Simulation summary

1. ordered Mg3As1.5P0.5 in P42/nmc, no. 137: r2SCAN's bands fitted to HSE06's (with spin-orbit coupling) HSE06+SOC band gap of the bands used 1.83 eV